Calculated properties

Compound  Symmetry  System  lab value  Method  Remark  Result
CrBr2Cl  C2/m, no. 12  -  -  r²SCAN+U+rVV10  -  modulus of elasticity in shear 12.3 GPa; Young's modulus of elasticity 30.9 GPa; ν 0.26; crystal density 4.02 g/cc; bulk modulus under hydrostatic loading 18.4 GPa; elastic anisotropy (universal index) 3.8
Ru2PtO6  P-3m1, no. 164  -  -  r2SCAN meta-GGA  -  elastic tensor component C11 374 GPa; elastic tensor component C12 156 GPa; elastic tensor component C13 124 GPa; elastic tensor component C33 188 GPa; elastic tensor component C44 100 GPa; elastic tensor component C14 0.5 GPa
AgLu2LiO4  P-3m1, no. 164  (0001) surface plane, against: InP  -  r²SCAN+rVV10  -  surface ionisation potential from a semi-local functional 4.15 eV; semilocal electron affinity χ = E_vac − EC 1.07 eV
Pd2ZrIn  Fm-3m  -  -  r2SCAN meta-GGA  without LO-TO splitting  maximum zone-center phonon frequency (no LO-TO splitting) 167 cm^-1
PtSb(10-10) on a magnesium oxide (100) substrate  -  -  -  r²SCAN+rVV10  -  shortest film–substrate distance 3.01 Å; interfacial dipole shift 0.434 eV
BaCl2·H2O  Pnma, no. 62  -  -  r2SCAN meta-GGA  -  centre of the most intense infrared absorption band 3565 cm^-1; intensity of the strongest infrared line 752 km/mol; total infrared intensity 2538 km/mol; ωLO,max 3749 cm^-1
LaFe6Pt2TlSb24  R-3  temperature: 300  -  Boltzmann equation in r²SCAN  -  average κL (r2SCAN, 300 K) 2.3 W m-1 K-1; worst-direction phonon thermal conductivity kph at 300 K (Boltzmann transport, r2SCAN) 2.11 W m-1 K-1; ratio of maximum to minimum directional lattice thermal conductivity at 300 K from the Boltzmann transport equation with the r2SCAN functional 1.13; average phonon broadening relative to mode frequency at 300 K from the BTE with the r2SCAN functional 0.85 %; fractional contribution of intermode tunnelling to κph at T = 300 K from the phonon Boltzmann equation in r2SCAN 9.92 %
gallium tantalate  C2/m, no. 12  -  -  r2SCAN meta-GGA  -  εs 12.3
In2YCsBr6  R3, no. 146  -  -  r2SCAN meta-GGA  -  mean atomic volume 41.3 Å^3/atom
AgRhZr4  Cmmm, no. 65  -  -  r2SCAN meta-GGA  -  400–700 nm absorption cross section per volume of a sphere in water in the small-particle limit 14 μm²/μm³; 700–1350 nm absorption cross section per volume of a sphere in water in the small-particle limit 3.8 μm²/μm³
SiGe  Pmma  -  Si0.5Ge0.5 (alloy, amorphous): optical gap 1.45 eV (film, hydrogenated a-Si,Ge:H, about 50 at.% Ge, glow discharge, Tauc plot)  r2SCAN meta-GGA  -  calculated VBM–CBM gap 0.56 eV
K3ScIn2O6  C2/m  -  -  r²SCAN shifted to the HSE06 gap  -  threshold energy for direct absorption of 1 per micrometer 4.58 eV; calculated optical absorption onset relative to Eg 0.35 eV; threshold energy for direct absorption of 10 per micrometer 5.09 eV; α_dir(589 nm) 0.00 per μm; η_max of an ideal 0.5 μm thick solar cell (direct transitions only) 0.0 %
Mo3Ni2O8  P63mc, no. 186  -  -  r2SCAN meta-GGA  -  E_f -1.82 eV per atom
NbYSi  P4/nmm, no. 129  -  -  r2SCAN meta-GGA  -  E_f -0.72 eV per atom
Rh2Y3  P4/mbm, no. 127  -  -  DFT (PBEsol)  -  crystal density 7.12 g/cc; energy above the lowest-energy combination of other phases 44 meV/atom; density of states at the Fermi energy 0.64 per eV per atom
ZnY2S4  Pnma, no. 62  S vacancy (V_S), Wyckoff position 8d at (0.17, 0.52, 0.25)  -  r²SCAN with HSE06 band edges  further charges may be stable  (+2/0) CTL above the VBM 2.01 eV; (+2/0) CTL below the CBM 1.37 eV